According to r2SCANh, Ag8ScAs7Se16 (P-1) has a cell volume V (Z = 1) of 710.1 Å³.

According to r²SCAN, Mg₃SeTe₂ (Cm, monoclinic) has a cell volume V of 372.0 Å³ and a number of atoms in the cell of 12.

At the r2SCAN+rVV10 level, Bi2OClF3 (P-1) shows a cell volume V of 227.5 Å³ and a number of formula units Z of 2.

At the r²SCAN level, K2CuMn2(SH)S3 (Cm) shows a cell volume V (Z = 2) of 422.6 Å³.

At the r2SCAN+U level, CrP₄O₁₁ (P-1, triclinic) shows a cell volume V (Z = 4) of 839.7 Å³.

According to r2SCAN+U, Na₆CoF₈ (Fm-3m, cubic) has a cell volume V (Z = 4) of 771.0 Å³.

At the r²SCAN level, Ca₂PtGeP₄ (P1, triclinic) shows a cell volume V of 1676 Å³ and a number of atoms in the cell of 80.

According to r²SCAN, RuP₄H₄ (C2/m, monoclinic) has a cell volume V of 212.4 Å³ and a number of atoms in the cell of 18.

At the PET-OMat-S+D3(BJ) (machine-learned potential) level, Al₃AsSb₂ (I-4m2, tetragonal) shows a cell volume V of 322.8 Å³ and a number of atoms in the cell of 12.

At the GGA-PBEsol level, RuCoNiSi₆ (P3m1, trigonal) shows a cell volume V of 120.5 Å³ and a number of formula units Z of 1.

According to PBE+D3(BJ), Mg₃S₂Se (I-4m2, tetragonal) has a cell volume V of 288.0 Å³ and a number of formula units Z of 2.

According to GGA-PBEsol, tetragonal GeO₂ has a cell volume V of 56.55 Å³, a number of atoms in the cell of 6 and a volume per atom of 9.426 Å³.

At the rev-vdW-DF2 level, ordered GeSe₀.₂₅Te₀.₇₅ (Pmc2₁, orthorhombic) shows a cell volume V (16 atoms) of 423.5 Å³.

According to r2SCAN+rVV10, K₄In₁₄Bi₉ (R3m, rhombohedral) has a cell volume V (hexagonal axes) of 2893 Å³, a number of atoms in the cell of 81 and a volume per atom of 35.71 Å³.

According to r²SCAN, SrPtGe (I41md) has a cell volume V of 285.0 Å³ and a number of formula units Z of 4.

According to SevenNet-l3i5 (machine-learned potential), HfWTi2Si4 (Pm) has a cell volume V (8 atoms) of 122.4 Å³.